Computed values

crystal, space group, functional, remark, heat of formation [eV atom⁻¹], lab value
TlCeS2Cl, P2_1/m, r2SCAN+rVV10, -, -1.63, -
SbBr3, Pnma, r2SCAN+rVV10, -, -0.66, SbBr3 (orthorhombic): formation enthalpy = -259.4 kJ/mol (298 K)
Na3Pt4Ge4, I-43m, DFT (r2SCAN), -, -0.55, -
SrNi4O8, R-3m, DFT (r2SCAN), -, -1.40, -
Sr4Al2C, I4_1/amd, SevenNet-l3i5 (machine-learned potential), -, 0.14, -
Mn2Al, I4/mcm, rSCAN, not the ground state; doubtful: it includes the strain energy of another functional's geometry, 0.48, -
PdZn3, P6_3/mmc, OFR2, -, -0.33, -
La12Cu11CoO36, P-1, r2SCAN+U, -, -2.29, -
Ti6AlGa2N3, C2/c, DFT (r2SCAN), -, -1.26, -
LiNaPb2Br4Cl2, P1, hybrid DFT (HSE06), -, -1.37, -
MgTaPd6, P4/mmm, DFT (PBEsol), -, -0.57, -
BaPd2F8, C2/m, DFT (r2SCAN), -, -2.18, -
Sr2Ni2Cu, Immm, DFT (r2SCAN), -, 0.04, -
YOsAl2, Cmcm, DFT (r2SCAN), -, -0.53, -
K2PbGeCl6, R3, r2SCAN+rVV10, -, -1.62, -
V3WCo4Ge4, Pm, DFT (LDA), doubtful: it includes the strain energy of another functional's geometry, -0.28, -
TlNbOBr4, C2, r2SCAN+rVV10, -, -1.42, -
MoH2F8, Cmc21, r2SCAN+rVV10, -, -2.32, -
Ca8Sn2Ge, C2/m, DFT (r2SCAN), -, -0.52, -
Rb4BeP2, R-3m, DFT (PBEsol), -, -0.34, -
ScBi3Se4Te2, Cm, DFT (LDA), doubtful: it includes the strain energy of another functional's geometry, -0.62, -
NbSbO5, C2/c, r2SCAN+rVV10, -, -2.21, -
BaCdAl, I4/mmm, DFT (PBEsol), -, -0.22, -
NbFe4Ir, F-43m, DFT (r2SCAN), -, -0.13, -
Sc6Pt2O, P2_1/c, DFT (r2SCAN), -, -1.39, -
Cs2KTl2Br7, I4/mmm, r2SCAN+rVV10, -, -1.34, -
MgTlSb, P4/nmm, PET-OMAD-S (machine-learned potential), -, -0.23, -
IrPtAl4, C2/m, hybrid DFT (HSE06), -, -0.87, -
Na3MoO4Cl, P4/nmm, DFT (r2SCAN), -, -2.19, -
MnPt2Ni9, P-3m1, DFT (PBEsol), -, -0.06, -
Mo2RuCo5, Amm2, MACE-MPA-0 (machine-learned potential), -, -0.02, -
Tl3Cr2VSe6, C2/m, DFT (r2SCAN), -, -0.73, -